Calculated properties

formula & symmetry & functional & resistivity at 300 K [μΩ cm] \\
\hline
Al6Fe2NaSi3 & P6/mmm & DFT (r2SCAN) & 21.7 \\